First-principles data

Task: estimate the r²SCAN result for trigonal TlCdSbBr₆ (No. 149).
Answer: unit cell volume 324.4 Å³ and number of atoms in the cell 9

Task: estimate the GGA-PBEsol result for trigonal LaGa₂Si₂ (No. 164).
Answer: volume of the unit cell 105.9 Å³, number of atoms in the cell 5 and volume per atom 21.18 Å³

Q: What does r²SCAN give for Sc4InAlN6 (C2/m)?
A: The cell volume V is 266.2 Å³, the number of atoms in the cell is 24 and the volume per atom is 11.09 Å³.

Task: estimate the r²SCAN result for MnRu4Ga3 (R-3m) (remark: not the ground state).
Answer: unit cell volume (hexagonal axes) 321.7 Å³ and number of formula units Z 3

Q: What does r²SCAN give for K2NiF4-type Ca₂SiO₄ (No. 139)?
A: The volume of the conventional unit cell is 148.9 Å³ and the number of atoms in the cell is 14.

Task: estimate the r²SCAN result for Cd2ZnTeSe2 (P3m1).
Answer: unit cell volume 172.6 Å³, number of formula units Z 1 and volume per atom 28.76 Å³

Q: What does GGA-PBEsol give for Ta2W4GaB7 (C2) (remark: doubtful: it relaxed to a cell whose proportions differ from the given one's by over 8%)?
A: The cell volume V (Z = 2) is 293.6 Å³.

Q: What does r²SCAN give for orthorhombic W₈TcSi (No. 51)?
A: The cell volume V (Z = 4) is 615.6 Å³.

Q: What does GGA-PBE give for tetragonal Pt₂NCl (No. 115)?
A: The conventional cell volume (4 atoms) is 63.01 Å³ and the volume per atom is 15.75 Å³.

Task: estimate the r²SCAN result for monoclinic CaLa₂HfP₄ (No. 10).
Answer: unit cell volume 193.0 Å³ and number of formula units Z 1

Q: What does r²SCAN give for schafarzikite-type MgSb₂O₄?
A: The cell volume (28 atoms) is 430.4 Å³.

Q: What does r²SCAN give for monoclinic Hf₂In (No. 11)?
A: The cell volume V is 130.3 Å³ and the number of atoms in the cell is 6.